* Ni<sub>6</sub>S<sub>2</sub>Si [I4mm]: PBEsol+DMFT γ<sub>el</sub> 16.416 mJ/(mol K²)
* MnTi<sub>2</sub>V<sub>2</sub> [I4/mmm]: PBEsol+DMFT γ<sub>el</sub> 18.395 mJ/(mol K²)
* alpha-AsRh<sub>2</sub>: PBEsol+DMFT γ<sub>el</sub> 2.781 mJ/(mol K²)
* SrNi2Si2N [I4/mmm], (100) surface, 7.6 Å film: PBEsol+DMFT (remark: doubtful: the k-mesh, or the interpolation on it, may be too coarse) γ<sub>el</sub> 8.178 mJ/(mol K²)
* V2Fe3Sn3 [Pmmm]: PBEsol+DMFT γ<sub>el</sub> 127.44 mJ/(mol K²)
* AlCo<sub>3</sub>GaSr [P6<sub>3</sub>/mmc]: PBEsol+DMFT γ<sub>el</sub> 73.08 mJ/(mol K²)
* AlCoCu<sub>2</sub>(11-20) slab [R3m], 5.2 Å thin film: PBEsol+DMFT γ<sub>el</sub> 20.704 mJ/(mol K²)
* HfSiTi(001) slab [P4/nmm], 14.5 Å thin film: PBEsol+DMFT γ<sub>el</sub> 6.498 mJ/(mol K²)